Au₂Pb with 6 of 16 Au atoms replaced by Fe and 2 of 8 Pb atoms by Ga by r²SCAN (remark: it fails the test of stability) => volume change on forming from the elements -1.45 %, heat of formation 0.0857 eV/atom, energy above competing phases 0.17 eV/atom
AuGa by r²SCAN => volume change on forming from the elements -3.50 %, heat of formation -42.14 kJ/mol, energy above competing phases -7.26 kJ/mol, Young's modulus 80.900 GPa, bulk modulus 102.2 GPa, shear modulus 29.6 GPa
Au₂Al intermetallic by r²SCAN => volume change on forming from the elements -3.06 %, heat of formation -92.1 kJ/mol, energy above competing phases -3.0 kJ/mol
Ag₃Sn with 7 of 18 Ag atoms replaced by Zn and 3 of 6 Sn atoms by Ga by r²SCAN (remark: it fails the test of stability) => volume change on forming from the elements -3.78 %, heat of formation 0.0376 eV/atom, energy above competing phases 0.059 eV/atom
Au₅Sn with 6 of 20 Au atoms replaced by Ni and 2 of 4 Sn atoms by Pb by r²SCAN (remark: it fails the test of stability) => volume change on forming from the elements -4.52 %, heat of formation 0.0654 eV/atom, energy above competing phases 0.13 eV/atom
CuSn with 5 of 10 Cu atoms replaced by Ag and 4 of 10 Sn atoms by Pb by r²SCAN (remark: it fails the test of stability) => volume change on forming from the elements 0.199 %, heat of formation 0.0434 eV/atom, energy above competing phases 0.072 eV/atom
Cu₃Sn with 6 of 30 Cu atoms replaced by Pt and 2 of 10 Sn atoms by Zn by r²SCAN (remark: it fails the test of stability) => volume change on forming from the elements -7.85 %, heat of formation -0.141 eV/atom, energy above competing phases 0.084 eV/atom
Ni₃Sn₄:Zn (4 Zn_Ni per 9 Ni sites) by r²SCAN (remark: it fails the test of stability) => volume change on forming from the elements -6.50 %, heat of formation -0.0959 eV/atom, energy above competing phases 0.058 eV/atom